MgTiPt2(110) in Fm-3m
functional: r2SCAN
remark: on (110), C next to Ti, H to Pt and Ti
barrier to splitting gaseous CH4 in r2SCAN: 0.505 eV
barrier to splitting adsorbed CH4 in r2SCAN: 0.69 eV
transition-state energy for splitting CH4 in r2SCAN: 0.50 eV